Task: estimate the r2SCAN meta-GGA result for Ti3Mn2N in R32.
Answer: crystallographic density Dx 5.57 g/cm^3, cohesive energy per atom 4.90 eV atom⁻¹ and electronic density of states at the Fermi level N(EF) 0.51 per eV per atom

Q: What does r²SCAN+rVV10 give for Fe2SeS in P4mm?
A: The distance between the nearest iron and sulfur atoms is 2.29 Å and the distance between the nearest iron and selenium atoms is 2.42 Å.

Q: What does r2SCAN meta-GGA give for Ba3Zn11 in Immm?
A: The resistivity–mean free path product along the worst axis is 25.0 ×10⁻¹⁶ Ω m².

Q: What does HSE06+SOC give for mobile electrons in ScTaO4 in C2/c?
A: The maximum S²σ/τ at 300 K for abs(S) ≥ 100 μV/K is 13 ×10¹⁰ W/(m K² s).

Q: What does r2SCAN meta-GGA give for In-doped Pd at 550 K?
A: The Gibbs energy of GB segregation is -0.092 eV, the E_seg,min is -0.151 eV and the solute relaxation volume is 3.927 Å^3.

Q: What does r2SCAN meta-GGA give for the (102) face of CuBSeS in I212121?
A: The surface energy γ is 0.4 J/m^2.

Q: What does r2SCAN meta-GGA give for HfGeTe in P4/nmm?
A: The ħω_ph at 50% of cumulative ρ(77 K) is 16 meV.

Q: What does r²SCAN+rVV10 give for Cs4OCl2 in C2/m?
A: The avg. Bader charge (Cs) is 0.79 e, the avg. Bader charge (O) is -1.47 e and the avg. Bader charge (Cl) is -0.85 e.

Task: estimate the r2SCAN meta-GGA result for Sc2VPt9 in P4/mmm.
Answer: resistivity–mean free path product along the worst axis 19.5 ×10⁻¹⁶ Ω m² and transport spin polarization Pt -2 %

Task: estimate the r2SCAN meta-GGA result for amorphous Fe68B20Zr12 (remark: a learned potential made the glass).
Answer: dens. 7.183 g/cm^3 and formation energy relative to the pure elements -0.031 eV atom⁻¹

Task: estimate the r²SCAN+rVV10 result for P63/mmc Ti2AlC(0001) on Pmn21 Cu2HgSiS4(010) (remark: this method failed a lab check: work of separation).
Answer: work of separation (WoS) 3.03 J/m^2

Task: estimate the r2SCAN meta-GGA result for the (041) face of Hf4O in Cmce.
Answer: work function Φ 3.9 eV

Q: What does r²SCAN+rVV10 give for Rb4CdPu3S8 in R-3m?
A: The Fermi-level DOS including spin-orbit effects is 0.71 per eV per atom.

Q: What does r2SCAN meta-GGA give for half-Heusler MnNiAs?
A: The total magnetic moment per atom is 1.3 μB/atom.

Q: What does r2SCAN meta-GGA give for Zr3Pd2CuAl3 in P-62m?
A: The B0 is 141 GPa.

Task: estimate the r2SCAN meta-GGA result for SrAg2P4O12 in P4/nbm (at 600 K).
Answer: frequency at 50% cumulative lattice thermal conductivity 88 cm^-1 and frequency at 90% cumulative lattice thermal conductivity 640 cm^-1

Q: What does r2SCAN meta-GGA give for CsPF6 in R-3m?
A: The EFG tensor eigenvalue Vzz for Cs is 4.78 ×10²¹ V/m², the EFG asymmetry parameter η at the Cs site is 0.00, the Cs quadrupolar coupling magnitude is 0.396 MHz, the highest Cs NQR frequency is 0.085 MHz, the EFG tensor eigenvalue Vzz for P is -0.023 ×10²¹ V/m² and the EFG asymmetry parameter η at the P site is 0.00.

Task: estimate the r²SCAN+rVV10 result for NaAuPaTe3 in P21/m.
Answer: E_f -0.8 eV atom⁻¹

Q: What does vdW-DF-cx give for Sr2RhAl in R3m?
A: The D(E) averaged from about 0.2 eV below to about 0.2 eV above EF is 0.655 states/eV per atom and the ⟨vF⟩ is 4.596 10⁵ m/s.

Q: What does r²SCAN+U+rVV10 give for SnVF2 in C2/m?
A: The distance between the nearest vanadium and fluorine atoms is 2.08 Å and the smallest tin–tin separation d_min is 3.17 Å.

Task: estimate the r²SCAN+U result for Ca2FePtO6 in C2/m.
Answer: Fermi-level DOS including spin-orbit effects 0.48 per eV per atom

Task: estimate the r2SCAN meta-GGA result for CaLa2InC in P4/mmm.
Answer: EFG tensor eigenvalue Vzz for Ca -7.62 ×10²¹ V/m², EFG asymmetry parameter η at the Ca site 0.00, Ca quadrupolar coupling magnitude 7.52 MHz, highest Ca NQR frequency 1.61 MHz, EFG tensor eigenvalue Vzz for La -30.2 ×10²¹ V/m² and EFG asymmetry parameter η at the La site 0.33

Task: estimate the r²SCAN+D4 result for GeSeS in P21/c.
Answer: E_f -0.3 eV atom⁻¹

Q: What does HSE06 hybrid DFT give for La3WO6(BO3) in P63?
A: The computed minimum vertical gap between the valence and conduction bands is 4.88 eV, the computed band gap with SOC is 4.84 eV and the computed SOC-corrected minimum direct gap is 4.85 eV.

Task: estimate the r2SCAN meta-GGA result for Sm2NiRh in P21/m (remark: 4f moments left out).
Answer: total magnetic moment per atom 0.0 μB/atom

Q: What does r²SCAN+SOC give for mobile electrons in LiTi2(PO4)3 in R-3c (remark: The electrons are so heavy that they may hop rather than move in bands, which the calculation assumes)?
A: The maximum power factor per unit relaxation time (PF/τ) at 300 K is 4.3 ×10¹⁰ W/(m K² s), the maximum power factor per unit relaxation time (PF/τ) at 600 K is 5.6 ×10¹⁰ W/(m K² s) and the maximum power factor per unit relaxation time (PF/τ) at 900 K is 6.5 ×10¹⁰ W/(m K² s).

Task: estimate the r2SCAN meta-GGA result for SrNbO3 in Imma.
Answer: crystallographic density Dx 5.79 g/cm^3

Task: estimate the r²SCAN+rVV10 result for C20S2F14 in C2/m.
Answer: conduction-band density-of-states effective mass 2.2 m_e, electron effective density of states (Nc) at 300 K 8.1e+19 cm^-3, CB1–CB2 separation 1.29 eV, hole mass 7.4 m_e, hole density-of-states effective mass 5.3 m_e and NV (300 K) 3.1e+20 cm^-3

Task: estimate the HSE06 hybrid DFT result for the (001) surface of MgHg4Te5 in I-4m2 (ending in half a plane of Hg over Te, Hg, Te, Hg, Te and Hg, from the bulk band edges).
Answer: surface electron affinity (EA) 4.7 eV

Q: What does r²SCAN+rVV10 give for SiCaOxNy glass (Si:Ca = 75:25, O:N = 49:51) (remark: a learned potential made the glass; this method failed its lab check; its conductivities tend to be low)?
A: The 600 K thermal conductivity by the Allen-Feldman (AF) method is 1.18 W m-1 K-1.

Task: estimate the r²SCAN+rVV10 with HSE06 band edges result for a fluorine dopant on a selenium site in SbAsTeSe2 in R3m (site 3a at 0 0 0.39, in the growth that favours it most).
Answer: formation energy for EF in the middle of the band gap 0.82 eV

Q: What does r²SCAN+rVV10 give for the Ag(111) [Fm-3m]/ZnS(111)A [F-43m] interface (remark: this method failed a lab check: work of separation)?
A: The work of separation (WoS) is 0.896 J/m^2.